Calculated properties

r2SCAN gives Bi2GdO4Cl in P4/mmm, No. 123 (at 600 K) a median free path (heat carriers) of 9.8 nm, a median speed (heat carriers) of 2.1 km/s and a median lifetime (heat carriers) of 4.8 ps.
r2SCAN gives In2MgGeN4 in I-42m, No. 121 (at 300 K) a median free path (heat carriers) of 290 nm, a median speed (heat carriers) of 3.5 km/s and a median lifetime (heat carriers) of 73 ps.
r2SCAN predicts that GaScCu2O4 in P-3m1, No. 164 (at 600 K) has a median free path (heat carriers) of 22 nm, a median speed (heat carriers) of 3.8 km/s and a median lifetime (heat carriers) of 5.2 ps.
r²SCAN+rVV10 gives CsBa2SnS4Cl in I4/mcm (at 600 K) a median free path (heat carriers) of 9.4 nm, a median speed (heat carriers) of 2.1 km/s and a median lifetime (heat carriers) of 4.3 ps.
r2SCAN gives TiAg2I6O18 in R-3, No. 148 (at 300 K) a median free path (heat carriers) of 3.5 nm, a median speed (heat carriers) of 1.8 km/s and a median lifetime (heat carriers) of 2.5 ps.
r2SCAN predicts that SnHfCa2O6 in P21/c, No. 14 (at 300 K) has a median free path (heat carriers) of 45 nm, a median speed (heat carriers) of 3.3 km/s and a median lifetime (heat carriers) of 10 ps.
r²SCAN+rVV10 predicts that ordered HfSe1.5S0.5 in Pmn21, No. 31 (at 300 K) has a median free path (heat carriers) of 60 nm, a median speed (heat carriers) of 2.5 km/s and a median lifetime (heat carriers) of 26 ps.
r2SCAN gives GaRuFeTa in F-43m, No. 216 (at 600 K) a median free path (heat carriers) of 21 nm, a median speed (heat carriers) of 2.8 km/s and a median lifetime (heat carriers) of 7.5 ps.